DFT results

formula & space group & functional & result \\
\hline
GaIr & P2₁3 & r2SCAN & Ir 5d contribution to N(E_F) in states per eV per Ir atom 0.50; Ga 4s contribution to N(E_F) in states per eV per Ga atom 0.013; Ga 4p contribution to N(E_F) in states per eV per Ga atom 0.11 \\
BaPd2In & R-3m & r2SCAN & Ba 5d contribution to N(E_F) in states per eV per Ba atom 0.47; Pd 4d contribution to N(E_F) in states per eV per Pd atom 0.22; In 5s contribution to N(E_F) in states per eV per In atom 0.057; In 5p contribution to N(E_F) in states per eV per In atom 0.66 \\
Sn₆Mn₆Sc & P6/mmm & r2SCAN & Sc 3d contribution to N(E_F) in states per eV per Sc atom 0.77; Mn 3d contribution to N(E_F) in states per eV per Mn atom 0.68; Sn 5s contribution to N(E_F) in states per eV per Sn atom 0.024; Sn 5p contribution to N(E_F) in states per eV per Sn atom 0.26 \\
Ga₅Zn₂La₅ & C2/m & r2SCAN & La 5d contribution to N(E_F) in states per eV per La atom 0.75; La 4f contribution to N(E_F) in states per eV per La atom 0.081; Zn 3d contribution to N(E_F) in states per eV per Zn atom 0.013; Ga 4s contribution to N(E_F) in states per eV per Ga atom 0.014; Ga 4p contribution to N(E_F) in states per eV per Ga atom 0.42 \\
Sr2Ag3In4Ge & P-4m2 & r2SCAN & Sr 4d contribution to N(E_F) in states per eV per Sr atom 0.44; Ag 4d contribution to N(E_F) in states per eV per Ag atom 0.057; In 5s contribution to N(E_F) in states per eV per In atom 0.055; In 5p contribution to N(E_F) in states per eV per In atom 0.49; Ge 4s contribution to N(E_F) in states per eV per Ge atom 0.078; Ge 4p contribution to N(E_F) in states per eV per Ge atom 0.30 \\
Mn₂NdGe₂ & I4/mmm & r2SCAN & Nd 5d contribution to N(E_F) in states per eV per Nd atom 0.68; Mn 3d contribution to N(E_F) in states per eV per Mn atom 0.49; Ge 4s contribution to N(E_F) in states per eV per Ge atom 0.028; Ge 4p contribution to N(E_F) in states per eV per Ge atom 0.18 \\
AlCuNiCa & R3m & r2SCAN & Ca 3d contribution to N(E_F) in states per eV per Ca atom 0.28; Ni 3d contribution to N(E_F) in states per eV per Ni atom 0.49; Cu 3d contribution to N(E_F) in states per eV per Cu atom 0.11; Al 3p contribution to N(E_F) in states per eV per Al atom 0.73 \\
Sn₃Pd₂La & Pbcm & r2SCAN & La 5d contribution to N(E_F) in states per eV per La atom 0.52; La 4f contribution to N(E_F) in states per eV per La atom 0.089; Pd 4d contribution to N(E_F) in states per eV per Pd atom 0.18; Sn 5s contribution to N(E_F) in states per eV per Sn atom 0.051; Sn 5p contribution to N(E_F) in states per eV per Sn atom 0.33 \\